Within r²SCAN, europium titanium oxide (space group Pm-3m) is found to have an imaginary part of the interband dielectric function at 3 eV of 0.31 and an imaginary part of the interband dielectric function at 5 eV of 7.4.
Ga3Pd2Rh3 (space group Immm) was studied in r²SCAN, where its imaginary part of the interband dielectric function at 3 eV equals 11 and its imaginary part of the interband dielectric function at 5 eV equals 5.8.
Within r²SCAN, Al3AgZr2 (space group R-3m) is found to have an imaginary part of the interband dielectric function at 3 eV of 15 and an imaginary part of the interband dielectric function at 5 eV of 11.
CaNi3ZnC (space group P6/mmm) was studied in r²SCAN, where its imaginary part of the interband dielectric function at 3 eV equals 9.3 and its imaginary part of the interband dielectric function at 5 eV equals 6.3.
AuPdS2 (space group R-3m) was studied in r²SCAN, where its imaginary part of the interband dielectric function at 0.5 eV equals 35, its imaginary part of the interband dielectric function at 0.75 eV equals 10, its imaginary part of the interband dielectric function at 1 eV equals 2.8, its imaginary part of the interband dielectric function at 1.25 eV equals 2.5, its imaginary part of the interband dielectric function at 1.5 eV equals 8.3 and its imaginary part of the interband dielectric function at 2 eV equals 14.
Ni2CaSi (space group Cmcm) was studied in r²SCAN, where its imaginary part of the interband dielectric function at 3 eV equals 7.1 and its imaginary part of the interband dielectric function at 5 eV equals 3.7.
Within r²SCAN, Ag2YLa2 (space group P4/mbm) is found to have an imaginary part of the interband dielectric function at 0.5 eV of 87, an imaginary part of the interband dielectric function at 0.75 eV of 69, an imaginary part of the interband dielectric function at 1 eV of 46, an imaginary part of the interband dielectric function at 1.25 eV of 31, an imaginary part of the interband dielectric function at 1.5 eV of 19 and an imaginary part of the interband dielectric function at 2 eV of 11.
Ca2Ni2GeSi (space group P4mm) was studied in r²SCAN, where its imaginary part of the interband dielectric function at 0.5 eV equals 55, its imaginary part of the interband dielectric function at 0.75 eV equals 24, its imaginary part of the interband dielectric function at 1 eV equals 7.9, its imaginary part of the interband dielectric function at 1.25 eV equals 7.5, its imaginary part of the interband dielectric function at 1.5 eV equals 13 and its imaginary part of the interband dielectric function at 2 eV equals 15.
Within r²SCAN, Al2CoFe (space group P4/mmm) is found to have an imaginary part of the interband dielectric function at 0.5 eV of 16, an imaginary part of the interband dielectric function at 1 eV of 22, an imaginary part of the interband dielectric function at 1.25 eV of 20, an imaginary part of the interband dielectric function at 1.5 eV of 21 and an imaginary part of the interband dielectric function at 2 eV of 17.
Within r²SCAN, Au5Pt3 (space group P2/m) is found to have an imaginary part of the interband dielectric function at 0.5 eV of 58, an imaginary part of the interband dielectric function at 0.75 eV of 38, an imaginary part of the interband dielectric function at 1 eV of 32, an imaginary part of the interband dielectric function at 1.25 eV of 25, an imaginary part of the interband dielectric function at 1.5 eV of 20 and an imaginary part of the interband dielectric function at 2 eV of 15.
EuPdCd (space group Pnma) was studied in r²SCAN, where its imaginary part of the interband dielectric function at 0.5 eV equals 65, its imaginary part of the interband dielectric function at 0.75 eV equals 52, its imaginary part of the interband dielectric function at 1 eV equals 36, its imaginary part of the interband dielectric function at 1.25 eV equals 23, its imaginary part of the interband dielectric function at 1.5 eV equals 20 and its imaginary part of the interband dielectric function at 2 eV equals 13.
Within r²SCAN, Be22Tc (space group Fd-3m) is found to have an imaginary part of the interband dielectric function at 0.5 eV of 54, an imaginary part of the interband dielectric function at 0.75 eV of 38, an imaginary part of the interband dielectric function at 1 eV of 28, an imaginary part of the interband dielectric function at 1.25 eV of 28, an imaginary part of the interband dielectric function at 1.5 eV of 25 and an imaginary part of the interband dielectric function at 2 eV of 21.
Within r²SCAN, Ga8NiMg2 (space group P4/mmm) is found to have an imaginary part of the interband dielectric function at 0.5 eV of 189, an imaginary part of the interband dielectric function at 0.75 eV of 106, an imaginary part of the interband dielectric function at 1 eV of 63, an imaginary part of the interband dielectric function at 1.25 eV of 47, an imaginary part of the interband dielectric function at 1.5 eV of 37 and an imaginary part of the interband dielectric function at 2 eV of 28.
Within r2SCAN+rVV10, YB (space group R-3m) is found to have an imaginary part of the interband dielectric function at 3 eV of 6.6 and an imaginary part of the interband dielectric function at 5 eV of 5.3.
Au12Ba (space group I4/mmm) was studied in r²SCAN, where its imaginary part of the interband dielectric function at 3 eV equals 8.5 and its imaginary part of the interband dielectric function at 5 eV equals 5.3.
Within r²SCAN, Al4Au3La2Ge (space group P-4m2) is found to have an imaginary part of the interband dielectric function at 0.5 eV of 69, an imaginary part of the interband dielectric function at 0.75 eV of 47, an imaginary part of the interband dielectric function at 1 eV of 33, an imaginary part of the interband dielectric function at 1.25 eV of 17, an imaginary part of the interband dielectric function at 1.5 eV of 16 and an imaginary part of the interband dielectric function at 2 eV of 18.
Within r²SCAN, TaWFe4 (space group F-43m) is found to have an imaginary part of the interband dielectric function at 0.5 eV of 94, an imaginary part of the interband dielectric function at 0.75 eV of 73, an imaginary part of the interband dielectric function at 1 eV of 57, an imaginary part of the interband dielectric function at 1.25 eV of 40, an imaginary part of the interband dielectric function at 1.5 eV of 31 and an imaginary part of the interband dielectric function at 2 eV of 32.
PdAg6Au5 (space group C2/m) was studied in r²SCAN, where its imaginary part of the interband dielectric function at 3 eV equals 5.8 and its imaginary part of the interband dielectric function at 5 eV equals 4.6.
Y5AsP4 (space group Immm) was studied in r²SCAN, where its imaginary part of the interband dielectric function at 0.5 eV equals 0.51, its imaginary part of the interband dielectric function at 0.75 eV equals 0.75, its imaginary part of the interband dielectric function at 1 eV equals 7.2, its imaginary part of the interband dielectric function at 1.25 eV equals 10, its imaginary part of the interband dielectric function at 1.5 eV equals 11 and its imaginary part of the interband dielectric function at 2 eV equals 10.
Within r²SCAN, Y8Ge3PS4 (space group R-3m) is found to have an imaginary part of the interband dielectric function at 0.5 eV of 4.3, an imaginary part of the interband dielectric function at 0.75 eV of 5.8, an imaginary part of the interband dielectric function at 1 eV of 6.6, an imaginary part of the interband dielectric function at 1.25 eV of 9.5, an imaginary part of the interband dielectric function at 1.5 eV of 11 and an imaginary part of the interband dielectric function at 2 eV of 9.4.
Within r²SCAN, GaNi3Y2Ge4 (space group P-4m2) is found to have an imaginary part of the interband dielectric function at 0.5 eV of 55, an imaginary part of the interband dielectric function at 0.75 eV of 26, an imaginary part of the interband dielectric function at 1 eV of 23, an imaginary part of the interband dielectric function at 1.25 eV of 17, an imaginary part of the interband dielectric function at 1.5 eV of 16 and an imaginary part of the interband dielectric function at 2 eV of 18.
Ir2Rh2CoCa2B4 (space group Fmmm) was studied in r²SCAN, where its imaginary part of the interband dielectric function at 0.5 eV equals 15, its imaginary part of the interband dielectric function at 0.75 eV equals 14, its imaginary part of the interband dielectric function at 1 eV equals 20, its imaginary part of the interband dielectric function at 1.25 eV equals 21, its imaginary part of the interband dielectric function at 1.5 eV equals 22 and its imaginary part of the interband dielectric function at 2 eV equals 19.
Within r²SCAN, RuNi4V (space group Cmcm) is found to have an imaginary part of the interband dielectric function at 0.5 eV of 87, an imaginary part of the interband dielectric function at 0.75 eV of 86, an imaginary part of the interband dielectric function at 1 eV of 73, an imaginary part of the interband dielectric function at 1.25 eV of 67, an imaginary part of the interband dielectric function at 1.5 eV of 58 and an imaginary part of the interband dielectric function at 2 eV of 43.
Within r²SCAN, CuIrScY (space group F-43m) is found to have an imaginary part of the interband dielectric function at 0.5 eV of 50, an imaginary part of the interband dielectric function at 0.75 eV of 57, an imaginary part of the interband dielectric function at 1 eV of 19, an imaginary part of the interband dielectric function at 1.25 eV of 12, an imaginary part of the interband dielectric function at 1.5 eV of 11 and an imaginary part of the interband dielectric function at 2 eV of 11.